Sr$_4$CaAl$_9$ in R-3m; DFT-r2SCAN; distance to the convex hull 28 meV per atom; E$_{coh}$ 3.25 eV/atom; DOS at the Fermi level 0.43 per eV per atom; band value of the electronic specific heat coefficient 14.3 mJ/(mol K²); density ρ 3.02 g/cm³
CrTiTaO$_6$ in P4$_2$nm; r²SCAN+U; C$_V$ at 50 K 18.0 J/(mol K); C$_V$ at 100 K 54.9 J/(mol K); C$_V$ at 200 K 125.1 J/(mol K); C$_V$ at 298 K 164.7 J/(mol K); C$_V$ at 600 K 206.1 J/(mol K); C$_V$ at 1000 K 217.8 J/(mol K)
CaAgBi2 in P4/mmm; r²SCAN+rVV10; distance to the convex hull 106 meV per atom; E$_{coh}$ 3.00 eV/atom; DOS at the Fermi level 0.39 per eV per atom; band value of the electronic specific heat coefficient 3.64 mJ/(mol K²); density ρ 8.88 g/cm³; formation energy E$_f$ calculated with spin–orbit coupling (SOC) -0.376 eV/atom
AgBaBiS3 in No. 11; r²SCAN+rVV10; C$_V$ at 50 K 61.8 J/(mol K); C$_V$ at 100 K 106.8 J/(mol K); C$_V$ at 200 K 135.6 J/(mol K); C$_V$ at 298 K 142.8 J/(mol K); C$_V$ at 600 K 148.2 J/(mol K); C$_V$ at 1000 K 148.8 J/(mol K)
Cs$_5$GeAs$_3$ in Pnma; r²SCAN+rVV10; S$_{vib}$(50 K) 117.9 J/(mol K); S$_{vib}$(100 K) 236.7 J/(mol K); S$_{vib}$(200 K) 378.0 J/(mol K); S$_{vib}$(298 K) 464.4 J/(mol K); S$_{vib}$(600 K) 620.1 J/(mol K); S$_{vib}$(1000 K) 734.4 J/(mol K)
Cu$_2$FeSiS$_4$ in I-42m; DFT-r2SCAN; S$_{vib}$(50 K) 22.4 J/(mol K); S$_{vib}$(100 K) 68.8 J/(mol K); S$_{vib}$(200 K) 155.2 J/(mol K); S$_{vib}$(298 K) 220.8 J/(mol K); S$_{vib}$(600 K) 350.4 J/(mol K); S$_{vib}$(1000 K) 450.4 J/(mol K)
ScMg$_5$Au$_6$ in Immm; DFT-r2SCAN; distance to the convex hull 13 meV per atom; E$_{coh}$ 3.41 eV/atom; DOS at the Fermi level 0.35 per eV per atom; band value of the electronic specific heat coefficient 9.8 mJ/(mol K²); density ρ 10.44 g/cm³; formation energy E$_f$ calculated with spin–orbit coupling (SOC) -0.669 eV/atom
PtZnSi in F-43m; r²SCAN, harmonic; upper bound over lower bound of the lowest forbidden phonon frequency range (DFT-r2SCAN, 1 if there is none) 1.24; zero-point energy E$_{ZP}$ from r2SCAN phonons 31.1 meV per atom; vibrational contribution to the entropy at 298 K using the r²SCAN functional 109.5 J/(mol K)
beta-GaN; DFT-r2SCAN; C$_V$ at 50 K 3.6 J/(mol K); C$_V$ at 100 K 12.8 J/(mol K); C$_V$ at 200 K 26.0 J/(mol K); C$_V$ at 298 K 34.8 J/(mol K); C$_V$ at 600 K 45.0 J/(mol K); C$_V$ at 1000 K 48.0 J/(mol K); vs measured: GaN (wurtzite, P63mc): heat capacity 36.8 J/(mol K) (300 K)
CrFe$_2$Co in I-4m2; PBEsol+DMFT; Sommerfeld parameter γ 23.644 mJ/(mol K²)
Rb$_2$Al$_2$Si$_3$O$_{10}$ in Fdd2; DFT-r2SCAN; S$_{vib}$(50 K) 46 J/(mol K); S$_{vib}$(100 K) 114 J/(mol K); S$_{vib}$(200 K) 233 J/(mol K); S$_{vib}$(298 K) 332 J/(mol K); S$_{vib}$(600 K) 561 J/(mol K); S$_{vib}$(1000 K) 758 J/(mol K)
Co$_2$Si in Fm-3m, +1% (001) biaxial strain; PBEsol+DMFT; Sommerfeld parameter γ 17.979 mJ/(mol K²)
Sc2SbAs in R-3m; DFT-r2SCAN; absolute entropy at 298.15 K 130.84 J/(mol K)
Hf$_3$Cu$_2$Zn$_3$ in P-62m; DFT-r2SCAN; distance to the convex hull 89 meV per atom; E$_{coh}$ 4.08 eV/atom; DOS at the Fermi level 0.78 per eV per atom; band value of the electronic specific heat coefficient 14.64 mJ/(mol K²); density ρ 10.69 g/cm³; formation energy E$_f$ calculated with spin–orbit coupling (SOC) -0.165 eV/atom
Y$_{11}$Co$_4$Zn$_9$ in Cmmm; DFT-r2SCAN; distance to the convex hull 42 meV per atom; E$_{coh}$ 3.51 eV/atom; DOS at the Fermi level 0.56 per eV per atom; band value of the electronic specific heat coefficient 31.9 mJ/(mol K²); density ρ 5.90 g/cm³
monoclinic InNbO$_4$; PET-OMAD-S (machine-learned potential); mean linear thermal expansivity at 300 K 3.867 ×10⁻⁶ K⁻¹; Grüneisen γ(300 K) 0.735; C$_p$ at 300 K 115.68 J/(mol K); absolute entropy at 298.15 K 115.92 J/(mol K)
Y3Au4Al2 in C2/m; DFT-r2SCAN; distance to the convex hull 10 meV per atom; E$_{coh}$ 4.58 eV/atom; DOS at the Fermi level 0.46 per eV per atom; band value of the electronic specific heat coefficient 9.72 mJ/(mol K²); density ρ 9.67 g/cm³; formation energy E$_f$ calculated with spin–orbit coupling (SOC) -0.924 eV/atom
Sc6C3S2 in C2/m; DFT-r2SCAN; distance to the convex hull 0.0 meV per atom; E$_{coh}$ 6.11 eV/atom; DOS at the Fermi level 0.31 per eV per atom; band value of the electronic specific heat coefficient 8.0 mJ/(mol K²); density ρ 3.43 g/cm³
CaMn(BO$_3$)$_2$ in R-3; r²SCAN+U; S$_{vib}$(50 K) 4 J/(mol K); S$_{vib}$(100 K) 23 J/(mol K); S$_{vib}$(200 K) 78 J/(mol K); S$_{vib}$(298 K) 132 J/(mol K); S$_{vib}$(600 K) 260 J/(mol K); S$_{vib}$(1000 K) 374 J/(mol K)
A15 V$_3$Ir; PBEsol+DMFT; Sommerfeld parameter γ 7.704 mJ/(mol K²)
Hf$_2$Co$_2$Sn in Cmmm; DFT-r2SCAN; distance to the convex hull 65 meV per atom; E$_{coh}$ 5.43 eV/atom; DOS at the Fermi level 0.58 per eV per atom; band value of the electronic specific heat coefficient 6.80 mJ/(mol K²); density ρ 11.36 g/cm³; formation energy E$_f$ calculated with spin–orbit coupling (SOC) -0.347 eV/atom
Cu3SF in P212121; PET-MAD, harmonic, on a structure that the potential relaxed and DFT didn't; upper-to-lower edge frequency ratio of the lowest phonon band gap (machine-learning potential, 1 if no gap) 1.04; ZPE (MLIP) 32.5 meV per atom; vibrational entropy at 298 K by a learned potential 173.0 J/(mol K)
Pb$_2$RuTaO$_6$ in P4/mmm, at 5 GPa; PBEsol+DMFT; Sommerfeld parameter γ 23.39 mJ/(mol K²)
RuB in P-6m2; PBEsol+DMFT; Sommerfeld parameter γ 1.370 mJ/(mol K²)